Task: estimate the DFT-r2SCAN result for BaGeO6Te (P-31c).
Answer: phonon entropy at 50 K 16.2 J/(mol K), phonon entropy at 100 K 48.6 J/(mol K), phonon entropy at 200 K 115.2 J/(mol K), phonon entropy at 298 K 173.7 J/(mol K), phonon entropy at 600 K 305.1 J/(mol K) and phonon entropy at 1000 K 413.1 J/(mol K)

Task: estimate the DFT-r2SCAN result for Pt2GaCrO8 (Cmmm).
Answer: phonon entropy at 50 K 7 J/(mol K), phonon entropy at 100 K 37 J/(mol K), phonon entropy at 200 K 116 J/(mol K), phonon entropy at 298 K 191 J/(mol K), phonon entropy at 600 K 364 J/(mol K) and phonon entropy at 1000 K 506 J/(mol K)

Q: What does DFT-r2SCAN give for SrGa2S4 (I422)?
A: The phonon entropy at 50 K is 24.5 J/(mol K), the phonon entropy at 100 K is 72.1 J/(mol K), the phonon entropy at 200 K is 155.4 J/(mol K), the phonon entropy at 298 K is 215.6 J/(mol K), the phonon entropy at 600 K is 331.1 J/(mol K) and the phonon entropy at 1000 K is 418.6 J/(mol K).

Q: What does DFT-r2SCAN give for Na2BaTiO4 (I-42m)?
A: The phonon entropy at 50 K is 19.2 J/(mol K), the phonon entropy at 100 K is 60.0 J/(mol K), the phonon entropy at 200 K is 136.8 J/(mol K), the phonon entropy at 298 K is 196.8 J/(mol K), the phonon entropy at 600 K is 320.0 J/(mol K) and the phonon entropy at 1000 K is 418.4 J/(mol K).